formula, space group, method, remark, result
Rb2SrPb2Se4, C2/m, SevenNet-l3i5 (machine-learned potential), -, conventional cell volume 669.4 Å³; number of atoms in the cell 18
Ca2SrBa3F6, C2/m, SevenNet-l3i5 (machine-learned potential), doubtful: it relaxed to a cell whose proportions differ from the given one's by over 8%, conventional cell volume 685.7 Å³; number of atoms in the cell 24; volume per atom 28.57 Å³
AlBaCsF6, F-43m, HSE06, -, conventional cell volume (Z = 4) 603.7 Å³
HfCuNaN2, P-4m2, r2SCAN, -, conventional cell volume (Z = 1) 76.59 Å³